{"formula": "Ag4MgBa5", "sg": "P4/mmm", "xc": "DFT-r2SCAN", "density of states at the Fermi energy [per eV per atom]": 0.92}